{"formula": "WRu₂Ag", "sg": "No. 40", "case": "on the lattice of WRu2Ir", "xc": "DFT (r2SCAN)", "bulk resistivity at room temperature [uOhm cm]": 41.7}
{"formula": "hexagonal MoN(101̄0) on a rhombohedral NaLuS₂(101̄4) substrate", "xc": "r2SCAN+rVV10", "shortest interfacial contact distance [Å]": 2.28, "interface dipole (ID) [eV]": 1.54}
{"formula": "tetragonal ScVO₄(101) on a tetragonal AlInAs₂(112) [zincblende (110)] substrate", "xc": "r2SCAN+rVV10", "interfacial work of separation [J m⁻²]": 0.61, "shortest interfacial contact distance [Å]": 1.84, "interface dipole (ID) [eV]": -1.42}
{"formula": "MgAgZn₂Se₄", "sg": "No. 121", "xc": "DFT (r2SCAN)", "unit-cell parameter a [Å]": 5.640, "length of lattice vector c [Å]": 12.27, "density [g/cm³]": 4.925, "average nearest-neighbor distance [Å]": 2.483}
{"formula": "PbBi₂Nb₂O₉", "sg": "No. 139", "xc": "DFT (r2SCAN)", "remark": "has imaginary modes; without LO-TO splitting", "highest optical phonon frequency at Γ [cm-1]": 787}
{"formula": "YSH", "sg": "No. 194", "case": "+2% biaxial strain in the (11-20) plane", "xc": "DFT-LDA", "lowest zone-center optical phonon frequency (negative if imaginary) [cm-1]": 125.2}
{"formula": "Sc₂PdAg", "sg": "No. 123", "xc": "DFT (PBEsol)", "bulk resistivity at room temperature [uOhm cm]": 18.3}
{"formula": "Ca₂SiS₄", "sg": "No. 11", "xc": "DFT (r2SCAN)", "n-type DOS effective mass [m₀]": 0.67, "conduction band effective density of states N_c at 300 K [cm^-3]": 1.4e+19, "E_CB2 − E_CB1 [eV]": 0.55, "effective mass of a hole (m*_h) [m₀]": 0.99, "m*_DOS,h [m₀]": 1.3, "effective valence band density of states (300 K) [cm^-3]": 3.8e+19}
{"formula": "BaY₂MnS₅", "sg": "No. 140", "xc": "DFT (r2SCAN)", "theoretical minimum direct band gap [eV]": 1.56}
{"formula": "ReSi₁₈N₃₀H₁₁", "sg": "No. 1", "xc": "DFT (r2SCAN)", "incompressibility [GPa]": 103}
{"formula": "Sr₅Ag₂Bi₅", "sg": "No. 12", "xc": "r2SCAN+rVV10", "single-crystal elastic constant C11 [GPa]": 82.7, "single-crystal elastic constant C12 [GPa]": 24.0, "single-crystal elastic constant C13 [GPa]": 25.2, "single-crystal elastic constant C22 [GPa]": 73.9, "single-crystal elastic constant C23 [GPa]": 26.5, "single-crystal elastic constant C33 [GPa]": 49.3}
{"formula": "HfTi₂SiC₄", "sg": "No. 156", "case": "(112̄0) slab, 8.4 Å film", "xc": "DFT (PBEsol)", "surface IP [eV]": 3.80}
{"formula": "Na4CuPoO6", "sg": "C2/c", "xc": "DFT (r2SCAN)", "average volume per atom [Å^3/atom]": 12.3}
{"formula": "NbMoN", "sg": "No. 129", "xc": "AM05", "density of electronic states g(E) within roughly 0.2 eV on either side of the Fermi level [states/eV per atom]": 0.297}
{"formula": "Mg₂AuGe", "sg": "No. 123", "xc": "DFT (r2SCAN)", "unscreened Drude plasma energy [eV]": 8.91, "ħω of the lowest plasmon [eV]": 14.11, "−Re(ε)/Im(ε) at a wavelength of 633 nm": 2.5, "fraction of incident sunlight absorbed by an opaque specimen [%]": 18, "visible light transmittance of a 10 nm film [%]": 33, "energy width ΔE of the hyperbolic window [eV]": 0.00}
{"formula": "LaGd₃O₄Br₄", "sg": "No. 38", "xc": "r2SCAN+rVV10 shifted to the HSE06 gap", "refractive index n_a at 589 nm": 2.07, "refractive index along the b axis at 589 nm": 2.07, "real part of the refractive index for E ∥ c at 589 nm": 2.00}
{"formula": "Mg2PN3", "sg": "Cmc21", "xc": "DFT (r2SCAN)", "lattice thermal conductivity κ_a at 300 K from r2SCAN BTE calculations [W m⁻¹ K⁻¹]": 22.46, "lattice thermal conductivity along the b axis at 300 K (BTE, r2SCAN) [W m⁻¹ K⁻¹]": 28.59, "phonon thermal conductivity along the c axis at 300 K from r2SCAN Boltzmann transport calculations [W m⁻¹ K⁻¹]": 31.35, "mean free path above which phonons carry half of the heat at 300 K (Boltzmann transport, r²SCAN) [nm]": 100.2, "isotopically pure average lattice thermal conductivity at 300 K (r2SCAN, BTE) [W m⁻¹ K⁻¹]": 28.17, "r2SCAN BTE 4ph share of heat-carrying phonon scattering at T = 300 K [%]": 6.0}
{"formula": "HfPtSe₂Te₂", "sg": "No. 164", "xc": "rev-vdW-DF2", "average volume per atom [Å^3/atom]": 24.9}
{"formula": "K₃TlPu₂S₆", "sg": "No. 12", "xc": "r2SCAN+rVV10", "convex hull distance ΔE_hull [meV/atom]": 14, "E_coh per atom [eV/atom]": 4.16, "density [g/cm³]": 5.11, "DFT+SOC formation energy [eV/atom]": -1.581}
{"formula": "TaNb5S6", "sg": "P-31m", "case": "+1% biaxial strain in the (0001) plane", "xc": "MACE-MPA-0 (machine-learned potential)", "average volume per atom [Å^3/atom]": 15.9}
{"formula": "Li4In2Al2Se3S5", "sg": "P1", "case": "-0.5% biaxial strain in the (100) plane", "xc": "PET-OMAD-S (machine-learned potential)", "strain-induced change in total energy [meV/atom]": 0.272, "mean biaxial stress (tension positive) [GPa]": -0.399}
{"formula": "NaMoO2(PO4)", "sg": "P21/c", "xc": "DFT (r2SCAN)", "VB1–VB2 splitting [eV]": 0.00}
{"formula": "LaCoSi₂", "sg": "No. 166", "xc": "DFT (r2SCAN)", "EFG V_zz (La) [×10²¹ V/m²]": -1.17, "η_Q(La)": 0.00, "La quadrupolar coupling magnitude [MHz]": 5.82, "highest zero-field quadrupole resonance frequency of the La nuclei [MHz]": 1.25, "EFG V_zz (Co) [×10²¹ V/m²]": 1.60, "η_Q(Co)": 0.00}
{"formula": "RhI2Br", "sg": "C2/m", "xc": "r2SCAN+rVV10", "shortest Rh–Br bond length [Å]": 2.53, "shortest Rh–I bond length [Å]": 2.64}
{"formula": "Pd6Cu2Ge", "sg": "C2/m", "xc": "DFT (r2SCAN)", "interband contribution to ε_2 at 3 eV": 9.5, "interband contribution to ε_2 at 5 eV": 6.0}
{"formula": "orthorhombic YInO₃", "case": "+3% biaxial strain in the (001) plane", "xc": "DFT (PBEsol)", "strain-induced change in total energy [meV/atom]": 17.52, "mean biaxial stress (tension positive) [GPa]": 7.023}
{"formula": "ordered NiGe₀.₂₅Si₀.₇₅", "sg": "No. 6", "xc": "DFT (PBEsol)", "ρ(300 K) for 8 nm × 8 nm wire [uOhm cm]": 17.3}
{"formula": "HfTi2PdN", "sg": "P4/mmm", "xc": "DFT (r2SCAN)", "plasma frequency [eV]": 3.28, "RMS Fermi velocity [×10⁵ m/s]": 3.70, "product of resistivity and mean free path [×10⁻¹⁶ Ω m²]": 18.0, "lowest free-carrier plasma energy [eV]": 3.20, "ħω_p (max) [eV]": 3.32, "best-axis ρλ [×10⁻¹⁶ Ω m²]": 17.4}
{"formula": "LaIrPdSi₂", "sg": "No. 119", "xc": "hybrid DFT (HSE06)", "theoretical band-gap energy [eV]": 0.00}
{"formula": "BaAg₂GeS₄", "sg": "No. 23", "xc": "DFT (r2SCAN)", "rate of change of the band gap with pressure [meV/GPa]": -33.5, "theoretical hydrostatic deformation potential of the gap (dE_g/dlnV) [eV]": 1.31, "bulk modulus −V(∂P/∂V) [GPa]": 39.1}
{"formula": "BaSrV4N8", "sg": "P-31m", "xc": "DFT (r2SCAN)", "average volume per atom [Å^3/atom]": 14.8}
{"formula": "AmVO₄", "sg": "No. 70", "xc": "DFT (r2SCAN)", "magnetic moment per atom [μB per atom]": 0.00}